First-principles data

[MACE-MPA-0 (machine-learned potential)] Cu2Ge in P4/nmm: V/N = 14 Å^3/atom
[r²SCAN] Au3LaSr in Cmcm: ωp = 3.50 eV, root-mean-square Fermi velocity = 5.07 ×10⁵ m/s, product of resistivity and mean free path = 22.4 ×10⁻¹⁶ Ω m², ħω_p,min = 2.20 eV, maximum Drude plasma frequency = 4.40 eV, figure of merit ρλ along the optimal transport axis = 15.2 ×10⁻¹⁶ Ω m²
[HSE06] Bi2Ca2Cd in Pnma: calculated E_gap = 0.6 eV
[r2SCAN+rVV10 with HSE06 band edges] BiInSe3 in R3m, In on the Bi site, in the growth that favours it most (remark: further charges may be stable): charge-state 0 formation energy (EF at the VB maximum) = 0.03 eV